{"compound": "Sn2Cd3Se2Te3", "space_group": "R-3m", "method": "PET-OMat-S (machine-learned potential)", "volume [Å³/atom]": 28}
{"compound": "tetragonal Cd₃Se₂Te", "space_group": "I4̄m2", "method": "DFT (LDA)", "volume [Å³/atom]": 29}
{"compound": "monoclinic Mg₂Sb₃Sr₂", "space_group": "C2/m", "method": "r2SCAN+rVV10", "rms displacement along one axis at 298 K (Sr) [Å]": 0.110, "rms displacement along one axis at 298 K (Mg) [Å]": 0.112, "rms displacement along one axis at 298 K (Sb) [Å]": 0.102}
{"compound": "tetragonal CuO₆RuSr₂", "space_group": "I4/m", "method": "DFT-HSE06", "calculated least direct gap [eV]": 0.93}
{"compound": "trigonal I₆Li₂Pa", "space_group": "P3̄1c", "method": "r2SCAN+rVV10", "sizes of spin moments (with spin-orbit coupling, Pa) [μB]": 0.96}
{"compound": "Mn2Ni4Al3", "space_group": "I4/mmm", "method": "DFT-r2SCAN", "bulk modulus [GPa]": 142}
{"compound": "orthorhombic IrNbZn", "space_group": "Cmcm", "method": "DFT-r2SCAN", "resistivity times mean free path along worst axis [×10⁻¹⁶ Ω m²]": 16.4}
{"compound": "wurtzite zinc oxide", "system": "(101̄0) biaxial strain, ε = -1.2%", "method": "r2SCAN+D4", "energy relative to the unstrained cell [meV/atom]": 1.942, "mean in-plane stress, positive in tension [GPa]": -2.099}
{"compound": "monoclinic MgRb₂Se₄Zn₂", "space_group": "C2/m", "system": "(010) face, 8.0-Å-thick slab", "method": "DFT-HSE06", "calculated smallest direct gap [eV]": 2.322}
{"compound": "YNi3Cu2", "space_group": "P6/mmm", "method": "r2SCAN+rVV10", "volume [Å³/atom]": 13}
{"compound": "cubic sodium (Na)", "space_group": "Im3̄m", "system": "(111) biaxial strain, ε = -2.25%", "method": "DFT-r2SCAN", "lattice constant a [Å]": 4.186, "mean distance to the nearest neighbour [Å]": 3.593, "shortest distance from Na to its first shell of neighbours [Å]": 3.593, "measured": "unstrained Na (bcc, Im-3m): a = 4.24 Å (equilibrium value at absolute zero)"}
{"compound": "perovskite scandium chromite", "method": "r2SCAN+U", "shear modulus [GPa]": 107, "Young's modulus [GPa]": 275}
{"compound": "orthorhombic Ca₂GeSiSr₂", "space_group": "Imma", "system": "(001) biaxial strain, ε = -1.5%", "method": "DFT-PBEsol", "energy relative to the unstrained cell [meV/atom]": 2.374, "mean in-plane stress, positive in tension [GPa]": -0.812}
{"compound": "ThCu2P2", "space_group": "P-3m1", "method": "DFT-HSE06", "calculated band gap [eV]": 0.4}
{"compound": "rhombohedral magnesium cyanamide (MgCN₂)", "space_group": "R3̄m", "method": "r2SCAN+U, scaled to measurement", "energy of Mn²⁺'s emission from r2SCAN+U [eV]": 1.74}
{"compound": "trigonal Fe₂O₉Sr₃Zr", "space_group": "P3̄m1", "method": "r2SCAN+U", "interband ε2 (0.5 eV)": 12, "interband ε2 (0.75 eV)": 6.8, "interband ε2 (1 eV)": 8.5, "interband ε2 (1.25 eV)": 9.1, "interband ε2 (1.5 eV)": 5.3, "interband ε2 (2 eV)": 2.6}